Ag$_{2}$MnTe$_{6}$V$_{2}$ [#12]
functional: r2SCAN+rVV10
V$_{zz}$ at the V nucleus: -0.83 ×10²¹ V/m²
asymmetry parameter of the electric field gradient at V: 0.31
V quadrupolar coupling magnitude: 1.04 MHz
position of the highest-frequency peak in the vanadium NQR spectrum: 0.221 MHz

Sb$_{3}$Sn$_{3}$Y$_{10}$ [#189]
functional: r²SCAN
C$_{11}$: 140 GPa
C$_{12}$: 51.2 GPa
C$_{13}$: 31.4 GPa
C$_{33}$: 112 GPa
C$_{44}$: 43.5 GPa